First-principles data

| formula | symmetry | theory | remark | result |
|---|---|---|---|---|
| scheelite-type neodymium orthoarsenate | - | DFT (r2SCAN) | - | volume of the conventional unit cell 305.0 Å³; number of formula units Z 4 |
| YMgTe2 | P-3m1 | vdW-DF-cx | - | volume of the conventional unit cell (12 atoms) 330.4 Å³ |
| ZrWGe2Si2 | Amm2 | PET-OMAD-S (machine-learned potential) | - | volume of the conventional unit cell (12 atoms) 185.0 Å³ |
| LuGaYN3 | Imm2 | r2SCAN+rVV10 | - | volume of the conventional unit cell 150.1 Å³; number of formula units Z 2 |
| half-Heusler LiInGe | F-43m | DFT (PBEsol) | - | volume of the conventional unit cell (12 atoms) 248.8 Å³ |
| Zr6Co2Cu | I4/mcm | DFT (r2SCAN) | - | volume of the conventional unit cell 665.3 Å³; number of atoms in the cell 36 |
| BaSnS2 | P21/c | r2SCAN+rVV10 | - | volume of the conventional unit cell (Z = 4) 448.5 Å³ |
| Li2ZnSnSTe3 | Cm | HISS | - | volume of the conventional unit cell 447.6 Å³; number of atoms in the cell 16; volume per atom 27.97 Å³ |
| In3P2As | I-4m2 | DFT (r2SCAN) | - | volume of the conventional unit cell (Z = 2) 319.5 Å³ |
| CaAlSiN3 (calcium aluminum silicon nitride) | Cc | vdW-DF2 | - | volume of the conventional unit cell (Z = 4) 293.5 Å³ |
| PtCu5Al6 | Pmmm | DFT (PBE) | - | volume of the conventional unit cell (Z = 1) 165.0 Å³; volume per atom 13.75 Å³ |
| Li7Cu | Fmmm | DFT (r2SCAN) | - | volume of the conventional unit cell 561.9 Å³; number of atoms in the cell 32 |
| Sn3PbTe4 | Pm-3m | SCAN | - | volume of the conventional unit cell (8 atoms) 258.8 Å³ |
| Ni4AgAl5 | P4/mmm | PET-OMat-S (machine-learned potential) | - | volume of the conventional unit cell 129.0 Å³; number of atoms in the cell 10 |
| cubic gallium mononitride | - | BLYP | - | volume of the conventional unit cell (Z = 4) 98.40 Å³; volume per atom 12.30 Å³ |
| CaMnS2 | C2/c | r2SCAN+rVV10 | - | volume of the conventional unit cell (Z = 4) 320.6 Å³; volume per atom 20.04 Å³ |
| LaLuMn4Ge4 | P4/mmm | DFT (r2SCAN) | - | volume of the conventional unit cell 186.0 Å³; number of atoms in the cell 10 |
| Pd2Ni2GeSi | P4mm | PET-OMat-S (machine-learned potential) | - | volume of the conventional unit cell 79.97 Å³; number of atoms in the cell 6 |
| Fe2Ni3Ga3Ge2 | Cmcm | DFT (PBE) | - | volume of the conventional unit cell (40 atoms) 530.8 Å³ |
| In2AlGaNAs3 | R3m | DFT (PBE) | - | volume of the conventional unit cell (hexagonal axes, 24 atoms) 552.4 Å³ |
| Fe3Mn2PdNi6 | Pmm2 | HSE12s | doubtful: the cell isn't fully relaxed | volume of the conventional unit cell 166.5 Å³; number of formula units Z 1 |
| La2O2Se | P-3m1 | DFT (r2SCAN) | - | volume of the conventional unit cell 104.0 Å³; number of atoms in the cell 5 |
| SBr2 | Fdd2 | r2SCAN+rVV10 | - | volume of the conventional unit cell 755.5 Å³; number of formula units Z 8 |
| Ag6AsPS8 | Pm | hybrid DFT (HSE06) | - | volume of the conventional unit cell 360.4 Å³; number of atoms in the cell 16 |
| Ti2Co7 | C2/m | DFT (PBEsol) | doubtful: it relaxed to a cell whose proportions differ from the given one's by over 8% | volume of the conventional unit cell (Z = 2) 206.0 Å³; volume per atom 11.44 Å³ |
| OsSe2 | Pa-3 | DFT (PBEsol) | - | volume of the conventional unit cell 209.9 Å³; number of atoms in the cell 12 |
| Li2CaGeO4 (lithium calcium germanate) | I-42m | DFT (r2SCAN) | - | volume of the conventional unit cell (16 atoms) 173.4 Å³ |
| ScZr4TiSi4 | P4/m | DFT (PBEsol) | - | volume of the conventional unit cell 177.6 Å³; number of formula units Z 1 |
| gallium(III) antimonide-I | - | DFT (LDA) | - | volume of the conventional unit cell 225.2 Å³; number of atoms in the cell 8; volume per atom 28.15 Å³ |
| SrCdAl | Imma | DFT (PBE) | - | volume of the conventional unit cell 311.6 Å³; number of atoms in the cell 12; volume per atom 25.97 Å³ |
| SnSi2 | I41/amd | PET-MAD-S 1.6 (machine-learned potential) | - | volume of the conventional unit cell (12 atoms) 295.5 Å³; volume per atom 24.62 Å³ |
| VMoN2 | P3m1 | DFT (PBE) | - | volume of the conventional unit cell (Z = 2) 75.18 Å³; volume per atom 9.397 Å³ |